DFT results

Task: estimate the r2SCAN meta-GGA result for cubic CaCu$_{3}$Ge$_{4}$O$_{12}$ (space group Im$\bar{3}$, No. 204).
Answer: magnetic moment 3.0 μB per formula unit

Task: estimate the GGA-PBEsol result for orthorhombic Co$_{3}$Cu$_{3}$Sn$_{2}$ (space group Pmmm, No. 47) (remark: doubtful; another spin order may be lower).
Answer: magnetic moment 1.44 μB per formula unit

Q: What does mBEEF give for Ti5Mn3Ge4 (space group C2/m) (remark: doubtful; another spin order may be lower)?
A: The magnetic moment is 5.03 μB per formula unit.

Task: estimate the r2SCAN meta-GGA result for tetragonal EuPdSi$_{3}$ (space group I4mm, No. 107).
Answer: magnetic moment 0.00 μB per formula unit

Q: What does r2SCAN+rVV10 give for hexagonal ScTi$_{4}$P$_{5}$ (space group P6$_{3}$/mmc, No. 194)?
A: The magnetic moment is 0.00 μB per formula unit.

Q: What does r2SCAN meta-GGA give for tetragonal Mn$_{3}$Pt (space group P$\bar{4}$m2, No. 115)?
A: The magnetic moment is 0.00 μB per formula unit.

Task: estimate the r2SCAN meta-GGA result for MoRe3Os4 (space group Pmm2).
Answer: magnetic moment 0.00 μB per formula unit

Q: What does PBE+U give for orthorhombic MnTlNiO$_{4}$ (space group Imma, No. 74) (remark: another spin order may be lower)?
A: The magnetic moment is 2.0 μB per formula unit.

Q: What does PBE+U give for orthorhombic Sc$_{2}$V$_{3}$BiO$_{9}$ (space group Cmc2$_{1}$, No. 36)?
A: The magnetic moment is 0.00 μB per formula unit.

Task: estimate the r2SCAN+rVV10 result for YScO2(O2) (space group Cm).
Answer: magnetic moment 0.00 μB per formula unit

Q: What does r2SCAN+rVV10 give for triclinic Rb$_{2}$NpCl$_{8}$ (space group P$\bar{1}$, No. 2)?
A: The magnetic moment is 3.00 μB per formula unit.

Task: estimate the PBE+U result for tetragonal BaCaCr$_{2}$O$_{6}$ (space group P4/mmm, No. 123) (remark: not the ground state).
Answer: magnetic moment 4.06 μB per formula unit

Task: estimate the r2SCAN+rVV10 result for SrCa2F6 (space group P-3m1).
Answer: magnetic moment 0.00 μB per formula unit

Task: estimate the HSE06 hybrid DFT result for orthorhombic ZnFeO$_{2}$ (space group Pmmm, No. 47).
Answer: magnetic moment 0.00 μB per formula unit

Q: What does r2SCAN meta-GGA give for tetragonal SmCuAs$_{2}$ (space group P4/nmm, No. 129) (remark: 4f moments left out)?
A: The magnetic moment is 0.00 μB per formula unit.

Task: estimate the r2SCAN meta-GGA result for trigonal Ni$_{2}$AuSe$_{3}$ (space group P$\bar{3}$m1, No. 164).
Answer: magnetic moment 0.00 μB per formula unit

Q: What does PBE+U give for Gd2Re2O7Br2 (space group C2/m) (remark: another spin order may be lower)?
A: The magnetic moment is 14.78 μB per formula unit.

Task: estimate the r2SCAN meta-GGA result for tetragonal Fe$_{2}$PtPdNi$_{2}$ (space group P4/mmm, No. 123) (remark: another spin order may be lower).
Answer: magnetic moment 8.24 μB per formula unit

Q: What does r2SCAN+rVV10 give for rhombohedral Ti$_{14}$SnV$_{8}$CH$_{3}$Se$_{42}$ (space group R3, No. 146) (remark: the magnetic order is undecided)?
A: The magnetic moment is 6.54 μB per formula unit.

Q: What does r2SCAN meta-GGA give for tetragonal YNi$_{4}$Zn$_{8}$ (space group I4/mmm, No. 139)?
A: The magnetic moment is 0.00 μB per formula unit.

Q: What does MS2 give for Mn2SiO4 (space group Fd-3m) (remark: not the ground state)?
A: The magnetic moment is 10.00 μB per formula unit.

Task: estimate the GGA-PBE result for K6Sb7As7 (space group P3).
Answer: magnetic moment 0.00 μB per formula unit

Task: estimate the GGA-PBE result for cubic Ga$_{4}$SbAs$_{3}$ (space group P$\bar{4}$3m, No. 215).
Answer: magnetic moment 0.00 μB per formula unit

Task: estimate the r2SCAN meta-GGA result for BaIn2O3 (space group P6322).
Answer: magnetic moment 0.00 μB per formula unit

Q: What does r2SCAN meta-GGA give for orthorhombic Pd$_{3}$Sn$_{2}$Sb (space group Cmcm, No. 63)?
A: The magnetic moment is 0.00 μB per formula unit.

Q: What does r2SCAN+U give for β-CuAlO$_{2}$?
A: The magnetic moment is 0.00 μB per formula unit.

Task: estimate the LDA (VWN) result for tetragonal URuGa$_{5}$ (space group P4/mmm, No. 123) (remark: not the ground state).
Answer: magnetic moment 1.36 μB per formula unit

Q: What does revPBE+D3 give for potassium red bronze (KMo$_{3}$O$_{9}$)?
A: The magnetic moment is 0.00 μB per formula unit.

Task: estimate the r2SCAN meta-GGA result for hexagonal Ti$_{4}$Au$_{4}$C$_{3}$ (space group P$\bar{6}$m2, No. 187).
Answer: magnetic moment 0.00 μB per formula unit

Q: What does GGA-PBE give for orthorhombic Ti$_{2}$NbVO$_{8}$ (space group Cmm2, No. 35) (remark: another spin order may be lower)?
A: The magnetic moment is 2.00 μB per formula unit.

Task: estimate the DFT-LDA result for orthorhombic LaCuGa (space group Pnma, No. 62).
Answer: magnetic moment 0.00 μB per formula unit

Task: estimate the PBE+U result for monoclinic MgFe$_{10}$ZnO$_{16}$ (space group Cm, No. 8).
Answer: magnetic moment 0.00 μB per formula unit